First-principles data

compound, symmetry, functional, crystallographic density D_x [g/cm3], ΔE vs. competing phases [meV atom⁻¹]
CrAuF7, "C2/c, No. 15", r²SCAN+U+rVV10, 5.52, 41